Simulation summary

Q: What does DFT (LDA) give for Ir4GeSi3 [R3]?
A: The unit cell volume (hexagonal axes) is 321.6 Å³, the number of formula units Z is 3 and the volume per atom is 13.40 Å³.

Task: estimate the PET-MAD-S 1.6 (machine-learned potential) result for ScGeS [P4/nmm].
Answer: unit cell volume 107.9 Å³ and number of formula units Z 2

Q: What does r²SCAN+rVV10 give for BaPdCu [P63/mmc]?
A: The unit cell volume (6 atoms) is 147.2 Å³ and the volume per atom is 24.53 Å³.

Task: estimate the PW91 result for ordered LiTa0.5Nb0.5O3 [R3].
Answer: unit cell volume (hexagonal axes) 325.8 Å³, number of atoms in the cell 30 and volume per atom 10.86 Å³

Q: What does r²SCAN+rVV10 give for MgSb2Te4 [R-3m]?
A: The unit cell volume (hexagonal axes) is 654.6 Å³ and the number of atoms in the cell is 21.

Q: What does DFT (r2SCAN) give for KSiO2H [Cmcm]?
A: The unit cell volume (Z = 4) is 471.8 Å³ and the volume per atom is 23.59 Å³.

Task: estimate the DFT (PBE) result for Cd10Se8TeS [C222].
Answer: unit cell volume 1200 Å³ and number of formula units Z 2

Task: estimate the DFT (r2SCAN) result for ordered Mg0.75Cd0.25Pt [Fmmm].
Answer: unit cell volume 508.1 Å³ and number of atoms in the cell 32

Task: estimate the DFT (r2SCAN) result for Rb4CaF5 [I4/m].
Answer: unit cell volume 506.0 Å³ and number of atoms in the cell 20

Q: What does MACE-MPA-0 (machine-learned potential) give for SrPt2GeAl [I-4m2]?
A: The unit cell volume is 203.4 Å³, the number of formula units Z is 2 and the volume per atom is 20.34 Å³.

Q: What does DFT (PBEsol) give for cristobalite-type phosphorus oxynitride [I212121]?
A: The unit cell volume is 151.2 Å³, the number of atoms in the cell is 12 and the volume per atom is 12.60 Å³.

Q: What does r²SCAN+U give for RbPuCl5 [C2/c]?
A: The unit cell volume is 966.6 Å³ and the number of atoms in the cell is 28.

Q: What does DFT (r2SCAN) give for CaAu4Zn2 [I4/mmm]?
A: The unit cell volume (14 atoms) is 255.5 Å³.

Q: What does DFT (PBEsol) give for MgNbZn2 [P4/mmm]?
A: The unit cell volume (Z = 1) is 63.82 Å³.

Task: estimate the DFT (LDA) result for PdSiAs [F-43m].
Answer: unit cell volume (12 atoms) 205.5 Å³ and volume per atom 17.13 Å³

Q: What does DFT (r2SCAN) give for Ba3GaN3 [P63/m]?
A: The unit cell volume is 320.5 Å³ and the number of formula units Z is 2.